DFT results

* rhombohedral Li3Ga3N4 (space group R3m): DFT-HSE06 calculated Eg^dir 2.92 eV, volumetric mass density 4.74 g/cm3
* cubic CuCo4InS8 (space group F-43m): DFT-HSE06 maximum directional lattice thermal conductivity κ_lat at T = 300 K (BTE with HSE06 force constants) 14.27 W m-1 K-1